Li2TlAsI6 (space group R-3) was studied in MS-B86bl, where its volume equals 40.4 Å³/atom. Within r2SCAN with spin–orbit coupling, C₂H₄N₄O (space group P2₁/c) is found to have a valence spin splitting of 0.00 meV, a valence spin splitting coefficient α of 0.00 eV Å, a conduction spin splitting of 0.00 meV and a conduction spin splitting coefficient α of 0.00 eV Å. Within HSE06 with spin–orbit coupling, ZnWN₂ (space group P6₃/mmc) is found to have a undoped Seebeck coefficient (a, 600 K) of -57 μV/K, a undoped Seebeck coefficient (a, 900 K) of -46 μV/K and a undoped Seebeck coefficient (c, 600 K) of -334 μV/K. Within DFT-r2SCAN, a (110) slab of copper indium sulfide (CuInS₂) (space group Pna2₁) (CuS-terminated, with S beneath, from the bulk band edges) is found to have a surface electron affinity of 5.13 eV. In experiments on CuInS2 (chalcopyrite, I-42d), the surface electron affinity is 4.04 eV. Within r2SCAN+rVV10, Rb₂PbThSe₄ (space group P2/m) is found to have a vibrational free energy (50 K) of 17 meV/atom, a vibrational free energy (100 K) of 9 meV/atom, a vibrational free energy (200 K) of -21 meV/atom, a vibrational free energy (298 K) of -64 meV/atom, a vibrational free energy (600 K) of -238 meV/atom and a vibrational free energy (1000 K) of -529 meV/atom. amorphous C65B25N10 at 2.802 g/cm³ was studied in r2SCAN+rVV10 (remark: a learned potential made the glass), where its harmonic heat capacity (100 K) equals 0.0991 J/(g K), its harmonic heat capacity (150 K) equals 0.246 J/(g K), its harmonic heat capacity (200 K) equals 0.424 J/(g K), its harmonic heat capacity (250 K) equals 0.609 J/(g K), its harmonic heat capacity (300 K) equals 0.786 J/(g K) and its harmonic heat capacity (400 K) equals 1.09 J/(g K). Within r2SCAN+rVV10, a delafossite PtCoO₂(0001)/cubic CoAl₂O₄(111) stack is found to have a shortest distance across of 2.05 Å. Within DFT-HSE06, Ta₅VRhNi (space group P1) (P1-ordered, unlike-pair fraction 58%) (remark: doubtful: it includes the strain energy of another functional's geometry) is found to have a formation energy of -0.21 eV/atom.